Calculated properties

La4O4SeS2 in Amm2
functional: r²SCAN
root mean square displacement (RMSD) of La along the crystallographic a axis at 298 K: 0.078 Å
u_rms(La) along b at 298 K: 0.070 Å
u_rms,∥c(La, 298 K): 0.080 Å
root mean square displacement (RMSD) of O along the crystallographic a axis at 298 K: 0.085 Å
u_rms(O) along b at 298 K: 0.079 Å
u_rms,∥c(O, 298 K): 0.097 Å